Computed values

| compound | symmetry | functional | remark | result |
|---|---|---|---|---|
| MgYZn2In | I-4m2 | r²SCAN+SOC | - | conventional cell volume 207.9 Å³; number of formula units Z 2 |
| Pb4SeSTe2 | P2/m | MACE-MPA-0 (machine-learned potential) | - | volume of the unit cell (8 atoms) 256.3 Å³ |
| Cd2HgZnTe4 | Amm2 | DFT (LDA) | - | volume of the unit cell 512.1 Å³; number of atoms in the cell 16 |
| Ru2VO6 | P4_2/mnm | DFT (r2SCAN) | - | cell volume 183.8 Å³; number of formula units Z 2 |
| BiSbO4 | Cmc21 | AM05 | - | unit cell volume (24 atoms) 320.5 Å³; volume per atom 13.36 Å³ |
| LiPbTeF | P4/nmm | DFT (PBEsol) | - | conventional cell volume (Z = 2) 170.9 Å³ |
| MgP4 | P2_1/c | DFT (r2SCAN) | - | conventional cell volume (10 atoms) 197.3 Å³ |
| Mg2Pd3Sn | R-3m | DFT (r2SCAN) | - | unit cell volume (hexagonal axes, 18 atoms) 325.6 Å³; volume per atom 18.09 Å³ |
| Mn4FePtPd4 | P4mm | DFT (r2SCAN) | not the ground state | cell volume V 147.7 Å³; number of atoms in the cell 10 |
| Tc2Co3Ga | Cmmm | DFT (r2SCAN) | - | cell volume (12 atoms) 151.9 Å³; volume per atom 12.66 Å³ |
| C16H22Br6F2N2Sn | P-1 | rVV10 | - | volume of the conventional unit cell 601.9 Å³; number of atoms in the cell 49; volume per atom 12.28 Å³ |
| NdFe3B4 | Pm | MACE-MPA-0 (machine-learned potential) | - | unit-cell volume (8 atoms) 85.67 Å³ |
| In4N3As | P3m1 | r²SCAN+D3(BJ) | - | conventional cell volume (Z = 1) 144.4 Å³ |
| TaW3Mo4 | Pmmm | DFT (r2SCAN) | - | conventional cell volume 127.8 Å³; number of formula units Z 1 |
| Lu2YSc3O9 | P3m1 | MACE-MPA-0 (machine-learned potential) | - | conventional cell volume (Z = 1) 182.6 Å³ |
| La2MgTe3Se | Pnma | hybrid DFT (HSE06) | - | unit-cell volume 1053 Å³; number of atoms in the cell 28 |